crystal  symmetry  theory  unit cell volume (24 atoms) [Å³]
scheelite-type ScVO4  I41/a  optPBE-vdW  258.3